Calculated properties

With PBEsol with spin–orbit coupling, we obtain for MoNb2Sn (P42/mmc) a ΔSC of 0.096 meV, a London penetration depth λL of 110 nm, a coherence length of 410 nm, a Sommerfeld constant γ including the electron-phonon factor (1 + λ) of 6.5 mJ/(K² mol of formula units), a total density of states at EF (spin up + spin down) of 0.48 per eV per atom and a plasma frequency of 2.2 eV.
With r²SCAN, we obtain for Ti2P (P-62m) a ΔSC of 0.96 meV, a superconducting gap spread of 49 %, a London penetration depth λL of 110 nm, a coherence length of 26 nm, a Sommerfeld constant γ including the electron-phonon factor (1 + λ) of 8.3 mJ/(K² mol of formula units) and a total density of states at EF (spin up + spin down) of 0.70 per eV per atom.
With PBEsol with spin–orbit coupling, we obtain for CuHfSi2 (P4/nmm) a ΔSC of 0.021 meV, a London penetration depth λL of 52 nm, a coherence length of 4000 nm, a Sommerfeld constant γ including the electron-phonon factor (1 + λ) of 4.7 mJ/(K² mol of formula units), a total density of states at EF (spin up + spin down) of 0.36 per eV per atom and a plasma frequency of 4.4 eV.
With PBEsol with spin–orbit coupling, we obtain for Ge2IrMg4Ru (P-6m2) a ΔSC of 0.24 meV, a superconducting gap spread of 83 %, a London penetration depth λL of 52 nm, a coherence length of 290 nm, a Sommerfeld constant γ including the electron-phonon factor (1 + λ) of 17 mJ/(K² mol of formula units) and a total density of states at EF (spin up + spin down) of 0.59 per eV per atom.
With PBEsol with spin–orbit coupling, we obtain for BaIr2P2 (I4/mmm) a ΔSC of 0.32 meV, a superconducting gap spread of 41 %, a London penetration depth λL of 61 nm, a coherence length of 200 nm, a Sommerfeld constant γ including the electron-phonon factor (1 + λ) of 9.8 mJ/(K² mol of formula units) and a total density of states at EF (spin up + spin down) of 0.53 per eV per atom.
With PBEsol with spin–orbit coupling, we obtain for AgAl4Au3Y2 (P-4m2) a ΔSC of 0.037 meV, a London penetration depth λL of 48 nm, a coherence length of 2400 nm, a Sommerfeld constant γ including the electron-phonon factor (1 + λ) of 15 mJ/(K² mol of formula units), a total density of states at EF (spin up + spin down) of 0.46 per eV per atom and a plasma frequency of 4.9 eV.
With r²SCAN, we obtain for BaNi2P2 (I4/mmm) a ΔSC of 0.53 meV, a superconducting gap spread of 50 %, a London penetration depth λL of 51 nm, a coherence length of 120 nm, a Sommerfeld constant γ including the electron-phonon factor (1 + λ) of 13 mJ/(K² mol of formula units) and a total density of states at EF (spin up + spin down) of 0.65 per eV per atom.
Calculations on As3Rh4Sr2Zn (P-4m2) with r²SCAN yield a ΔSC of 0.29 meV, a superconducting gap spread of 54 %, a London penetration depth λL of 69 nm, a coherence length of 190 nm, a Sommerfeld constant γ including the electron-phonon factor (1 + λ) of 19 mJ/(K² mol of formula units) and a total density of states at EF (spin up + spin down) of 0.52 per eV per atom.
Calculations on N4NbTi3 (Pm-3m) with r²SCAN yield a ΔSC of 4.0 meV, a superconducting gap spread of 43 %, a London penetration depth λL of 35 nm, a coherence length of 19 nm, a Sommerfeld constant γ including the electron-phonon factor (1 + λ) of 18 mJ/(K² mol of formula units) and a total density of states at EF (spin up + spin down) of 0.43 per eV per atom.
With r²SCAN, we obtain for Al5Si (Cmmm) a ΔSC of 0.66 meV, a superconducting gap spread of 47 %, a London penetration depth λL of 23 nm, a coherence length of 270 nm, a Sommerfeld constant γ including the electron-phonon factor (1 + λ) of 8.7 mJ/(K² mol of formula units) and a total density of states at EF (spin up + spin down) of 0.38 per eV per atom.
With PBEsol with spin–orbit coupling, we obtain for TaW (Cmmm) a ΔSC of 0.029 meV, a London penetration depth λL of 30 nm, a coherence length of 3700 nm, a Sommerfeld constant γ including the electron-phonon factor (1 + λ) of 5.1 mJ/(K² mol of formula units), a total density of states at EF (spin up + spin down) of 0.78 per eV per atom and a plasma frequency of 7.6 eV.
With r²SCAN, we obtain for BNb5Si3 (P63/mcm) a ΔSC of 0.20 meV, a superconducting gap spread of 29 %, a London penetration depth λL of 67 nm, a coherence length of 270 nm, a Sommerfeld constant γ including the electron-phonon factor (1 + λ) of 15 mJ/(K² mol of formula units) and a total density of states at EF (spin up + spin down) of 0.47 per eV per atom.
With r²SCAN, we obtain for Ag3La2Sr (P4/mmm) a ΔSC of 0.15 meV, a superconducting gap spread of 26 %, a London penetration depth λL of 58 nm, a coherence length of 450 nm, a Sommerfeld constant γ including the electron-phonon factor (1 + λ) of 17 mJ/(K² mol of formula units) and a total density of states at EF (spin up + spin down) of 0.77 per eV per atom.
Calculations on IrLaP (I41md) with PBEsol with spin–orbit coupling yield a ΔSC of 1.1 meV, a superconducting gap spread of 34 %, a London penetration depth λL of 95 nm, a coherence length of 32 nm, a Sommerfeld constant γ including the electron-phonon factor (1 + λ) of 8.3 mJ/(K² mol of formula units) and a total density of states at EF (spin up + spin down) of 0.62 per eV per atom.
Calculations on AsS2Sc3 (Immm) with r²SCAN yield a ΔSC of 0.095 meV, a London penetration depth λL of 44 nm, a coherence length of 1000 nm, a Sommerfeld constant γ including the electron-phonon factor (1 + λ) of 9.0 mJ/(K² mol of formula units), a total density of states at EF (spin up + spin down) of 0.45 per eV per atom and a plasma frequency of 5.3 eV.
With r²SCAN, we obtain for La2Rh2In (P4/mbm) a ΔSC of 0.80 meV, a superconducting gap spread of 32 %, a London penetration depth λL of 99 nm, a coherence length of 46 nm, a Sommerfeld constant γ including the electron-phonon factor (1 + λ) of 13 mJ/(K² mol of formula units) and a total density of states at EF (spin up + spin down) of 0.58 per eV per atom.
Calculations on AlB2-type tantalum diboride with r²SCAN yield a ΔSC of 2.5 meV, a superconducting gap spread of 48 %, a London penetration depth λL of 31 nm, a coherence length of 39 nm, a Sommerfeld constant γ including the electron-phonon factor (1 + λ) of 4.6 mJ/(K² mol of formula units) and a total density of states at EF (spin up + spin down) of 0.31 per eV per atom.
With r²SCAN, we obtain for Nb3Te (Pm-3n) a ΔSC of 0.57 meV, a superconducting gap spread of 35 %, a London penetration depth λL of 55 nm, a coherence length of 120 nm, a Sommerfeld constant γ including the electron-phonon factor (1 + λ) of 7.8 mJ/(K² mol of formula units) and a total density of states at EF (spin up + spin down) of 0.51 per eV per atom.
Calculations on La4RuRh2 (C2/m) with r²SCAN yield a ΔSC of 0.025 meV, a London penetration depth λL of 89 nm, a coherence length of 2300 nm, a Sommerfeld constant γ including the electron-phonon factor (1 + λ) of 11 mJ/(K² mol of formula units), a total density of states at EF (spin up + spin down) of 0.46 per eV per atom and a plasma frequency of 2.6 eV.